Simulation summary

Calculations on IrZn2 (space group Cmcm) with r²SCAN yield a volume of 13.6 Å³ per atom.